Q: What does revPBE+D3(BJ) give for AlB2N2Sb [Cm] (remark: doubtful: it relaxed to a cell whose proportions differ from the given one's by over 8%)?
A: The unit cell volume is 163.2 Å³ and the number of atoms in the cell is 12.

Q: What does DFT-PBEsol give for manganese disulfide [Fd-3m]?
A: The unit cell volume (Z = 16) is 820.1 Å³.

Task: estimate the DFT-r2SCAN result for Ag2Au2Zn5 [C2/m].
Answer: unit cell volume 285.5 Å³ and number of atoms in the cell 18

Q: What does DFT-PBE give for AuIn [Fm-3m]?
A: The unit cell volume is 190.0 Å³ and the number of formula units Z is 4.

Task: estimate the DFT-r2SCAN result for Pt3Sb2 [Ibam].
Answer: unit cell volume (Z = 4) 386.2 Å³ and volume per atom 19.31 Å³

Q: What does r2SCAN+rVV10 give for potassium tritelluride [Pnma]?
A: The unit cell volume (Z = 4) is 736.0 Å³.

Task: estimate the PET-OMat-S (machine-learned potential) result for Co3Pt4Cu5 [P3m1].
Answer: unit cell volume (Z = 1) 158.2 Å³

Q: What does r2SCAN+D3(BJ)-ATM give for K2Li4UO6 [P-3m1]?
A: The unit cell volume (Z = 1) is 173.1 Å³.

Q: What does r2SCAN+rVV10 give for Ba3Bi2 [P-3m1]?
A: The unit cell volume (Z = 1) is 229.8 Å³ and the volume per atom is 45.95 Å³.

Q: What does PET-OMat-S (machine-learned potential) give for antifluorite magnesium stannide?
A: The unit cell volume is 315.2 Å³, the number of atoms in the cell is 12 and the volume per atom is 26.26 Å³.

Q: What does DFT-r2SCAN give for TlCu4S3 [P4/mmm]?
A: The unit cell volume (Z = 1) is 140.1 Å³.

Q: What does PET-OMat-S+D3(BJ) (machine-learned potential) give for In3Sb3Se4Te5 [Cm]?
A: The unit cell volume is 855.3 Å³ and the number of formula units Z is 2.

Q: What does DFT-r2SCAN give for Cs2Ge2O3 [R-3m]?
A: The unit cell volume (hexagonal axes, Z = 3) is 498.8 Å³.

Q: What does DFT-PBEsol give for AlMoN2 [P-3m1]?
A: The unit cell volume (Z = 1) is 36.38 Å³.

Q: What does MACE-MPA-0 (machine-learned potential) give for FeBe3 [P4/mmm] (remark: not the ground state)?
A: The unit cell volume is 32.54 Å³, the number of formula units Z is 1 and the volume per atom is 8.134 Å³.

Task: estimate the PET-OMAD-S (machine-learned potential) result for Cd2Hg4Te3SSe2 [P1].
Answer: unit cell volume (12 atoms) 368.9 Å³